r²SCAN predicts that Sc4AsSe3 (Cmmm) (+3% biaxial strain in the (001) plane) has a lattice parameter a of 7.989 angstrom, a unit-cell edge length b of 11.28 angstrom, a c-axis lattice parameter of 3.781 angstrom, a volumetric mass density of 4.794 g/cm3, an average nearest-neighbour interatomic distance of 2.717 angstrom and a minimum first-shell coordination distance d$_{min}$ of Se of 2.753 angstrom.